According to DFT-r2SCAN, Sr2Au4InGa3 in P-4m2 has an interband ε2 (3 eV) of 5.0 and an interband ε2 (5 eV) of 5.6.
At the r2SCAN+U level, Fr2TiF6 in P-3m1 shows a mean Bader basin volume (Fr) of 37.6 Å³, a mean Bader basin volume (Ti) of 6.5 Å³ and a mean Bader basin volume (F) of 15.8 Å³.